Simulation summary

NaAs (P212121) / PET-OMat-S (machine-learned potential) / cell volume V: 398.7 Å³ / number of atoms in the cell: 16 / volume per atom: 24.92 Å³
orthorhombic Zr2Co2Cu (Immm) / HSE06 hybrid DFT / cell volume V (Z = 2): 153.3 Å³
cubic Mn2CoAl (F-43m) / N12 (remark: doubtful) / cell volume V (16 atoms): 177.7 Å³
monoclinic Au2Al2SeS3 (Cm) / HSE06 hybrid DFT / cell volume V: 392.1 Å³ / number of formula units Z: 2
monoclinic In2BrI (Cm) / PET-OMAD-S (machine-learned potential) / cell volume V: 781.4 Å³ / number of formula units Z: 6 / volume per atom: 32.56 Å³
tetragonal FePdPtAu (P4mm) / r2SCAN meta-GGA / cell volume V (4 atoms): 60.76 Å³ / volume per atom: 15.19 Å³
monoclinic W2As3 (C2/m) / DFT (PBEsol) / cell volume V: 342.0 Å³ / number of atoms in the cell: 20
MgCuO2 (P-6m2) / PBEsol+U / cell volume V (Z = 1): 43.64 Å³ / volume per atom: 10.91 Å³
monoclinic K2Ga2S2TeSe (Pm) / PBEsol0 / cell volume V: 251.3 Å³ / number of formula units Z: 1 / volume per atom: 31.42 Å³
monoclinic indium(II) telluride (InTe) (C2/m) / rev-vdW-DF2 / cell volume V: 290.9 Å³ / number of formula units Z: 4
BaSrSnTiO6 (Pmmm) / DFT (PBEsol) / cell volume V: 130.0 Å³ / number of formula units Z: 1
TaNbMo4 (P-3m1) / DFT (PBEsol) / cell volume V: 95.86 Å³ / number of atoms in the cell: 6
triclinic C4H2O3Cl2 (P-1) / r2SCAN+rVV10 / cell volume V (Z = 4): 567.2 Å³ / volume per atom: 12.89 Å³
rhombohedral KSr3RhO6 (R-3c) / r2SCAN meta-GGA / cell volume V (hexagonal axes): 974.2 Å³ / number of atoms in the cell: 66
SrAgAl4Si2 (R-3m) / r2SCAN meta-GGA / cell volume V (hexagonal axes, Z = 3): 504.7 Å³
Na5TaSi2O9 (P4mm) / r2SCAN meta-GGA / cell volume V: 222.9 Å³ / number of atoms in the cell: 17
CaNiGe (P4/nmm) / r2SCAN meta-GGA / cell volume V (Z = 2): 114.2 Å³
orthorhombic BaYNiO4 (P212121) / r2SCAN+U / cell volume V (Z = 4): 374.9 Å³
monoclinic Ta4P4Te3Se (C2) / r2SCAN meta-GGA / cell volume V: 463.3 Å³ / number of formula units Z: 2
cubic Ti3InN4 (Pm-3m) / DFT (PBEsol) / cell volume V: 81.38 Å³ / number of formula units Z: 1
YbCuSb2 (P4/nmm) / r2SCAN meta-GGA / cell volume V: 182.2 Å³ / number of formula units Z: 2
LaV2Al20 (Fd-3m) / BEEF-vdW / cell volume V (184 atoms): 3089 Å³ / volume per atom: 16.79 Å³
tetragonal LaNiCuSi2 (P4/nmm) / DFT (PBEsol) / cell volume V: 161.1 Å³ / number of atoms in the cell: 10
Os4IrCoSi2 (P-4m2) / DFT (PBEsol) / cell volume V: 104.4 Å³ / number of formula units Z: 1 / volume per atom: 13.06 Å³
trigonal In3As2Sb (P3m1) / r2SCAN meta-GGA / cell volume V: 184.4 Å³ / number of atoms in the cell: 6
D03 TaW3 / DFT (PBE) / cell volume V (16 atoms): 264.6 Å³
hexagonal hafnium(III) nitride (HfN) (P63mc) / DFT (PBE) / cell volume V (Z = 2): 59.18 Å³
triclinic Ni3CrO4(SeO4)2 (P-1) / r2SCAN+rVV10 / cell volume V (Z = 2): 406.1 Å³
monoclinic Cu2MnSnTeSe3 (Cm) / DFT (PBEsol) / cell volume V: 385.3 Å³ / number of atoms in the cell: 16
orthorhombic distrontium stannate (Sr2SnO4) (Cmce) / PBEsol+D3(BJ) / cell volume V (28 atoms): 410.9 Å³
tetragonal germanium(II) sulfide (GeS) (P4/nmm) / r2SCAN+rVV10 / cell volume V: 82.47 Å³ / number of formula units Z: 2
SnAtCl (Pnma) / r2SCAN+rVV10 / cell volume V (Z = 4): 395.4 Å³